Calculated properties

r2SCAN+rVV10 run on Ni4PdMo (space group F-43m) finished: D(E) averaged from about 0.2 eV below to about 0.2 eV above E_F = 0.870 states/eV per atom